DFT results

Crystal & Space group & Theory & Volume [Å^3/atom] \\
\hline
Ba4SrCaO6 & C2/m & PBEsol & 19 \\